DFT results

1. Zn11Ni9Al2O22(OH)2 (C2/m): r²SCAN+U density 6.24 g/cm3, E_hull (compound itself excluded from the hull) 107 meV atom⁻¹
2. Zr12AgIn3 (P4/mmm): r2SCAN resistivity–mean free path product along the worst axis 18.0 ×10⁻¹⁶ Ω m²
3. CaFeInO4 (Cmcm): r²SCAN+U shear modulus 30.3 GPa, Young's modulus of elasticity 83.1 GPa, Poisson's coefficient ν 0.37, density 4.65 g/cm3, B 102 GPa, universal anisotropy factor AU 3.1
4. CsBaBi (P-62m): r²SCAN+rVV10 formation energy per atom -0.8 eV/atom
5. NaY13Mg4Zr2Re2Rh18 (P4/mmm): r2SCAN (remark: the magnetic order is undecided) maximum local moment m_max 0.83 μB, volume magnetization μ0M 0.00 T, spin polarization ratio at the Fermi energy (absolute value) 0.00 %, ferromagnetic stabilization energy relative to the lowest competing magnetic order -1 meV per magnetic atom
6. cubic RbCl(110)/rhombohedral NaInS2(10-14): r²SCAN+rVV10 with HSE06 band edges valence band offset Ev(film) − Ev(substrate) -1.99 eV, conduction band offset Ec(film) − Ec(substrate) 1.50 eV
7. La4N2Te2S (C2/m): r²SCAN+rVV10 La 5d orbital occupancy per atom 1.7, band center ε_5d − E_VBM of occupied La states -2.45 eV, La 4f orbital occupancy per atom 0.2, band center ε_4f − E_VBM of occupied La states -1.34 eV, N 2p orbital occupancy per atom 3.8, band center ε_2p − E_VBM of occupied N states -1.49 eV
8. pyrochlore Hg2Ni2OF6: r²SCAN+U net magnetization 0.0 μ_B/atom
9. KBi(NH3) (Cm): HSE06 calculated band gap in the presence of spin-orbit coupling 0.00 eV
10. AlGeP (R3m), temperature: 300: HSE06 largest principal value of the lattice thermal conductivity tensor at 300 K (HSE06, phonon BTE) 54.62 W/m-K, directionally averaged lattice thermal conductivity κL of the isotopically pure crystal at 300 K from the HSE06 phonon BTE 49.35 W/m-K, relative contribution of four-phonon processes to the scattering of heat-carrying modes at 300 K, from the Boltzmann transport equation with HSE06 6.5 %, phonon mean free path at 50% cumulative lattice thermal conductivity at 300 K (BTE, HSE06) 173.5 nm, aa component of the lattice thermal conductivity tensor at 300 K (phonon Boltzmann equation, DFT-HSE06) 54.62 W/m-K, b-axis lattice thermal conductivity at 300 K (HSE06, phonon BTE) 54.62 W/m-K
11. Ti6RhPd5 (Immm): r2SCAN density of states at the Fermi level 0.79 per eV per atom
12. MgBeS2 (I-42d), Fe on Mg's site, in the growth that favours it most: r²SCAN with HSE06 band edges (remark: further charges may be stable) charge-state +1 formation energy (EF at the VB maximum) -1.25 eV, charge-state 0 formation energy (EF at the VB maximum) 0.14 eV, charge-state -1 formation energy (EF at the VB maximum) 3.66 eV
13. CsAg2Cl3 (Immm): HSE06 calculated band-gap energy 3.0 eV
14. Ni3Ga (Pm-3m), neutral Ni vacancy, Ni-rich: r2SCAN energy of formation 1.5 eV
15. C49 ZrSi2(010) grown on orthorhombic perovskite NaMgF3(010): r²SCAN+rVV10 (remark: this method failed a lab check: work of separation) work of separation W_sep 1.21 J m-2
16. Ba2SiP2(010) surface (P2_1/c), Ba-terminated, with Ba and 2 P beneath, from the bulk band edges: r²SCAN+rVV10 CBM depth below vacuum 1.7 eV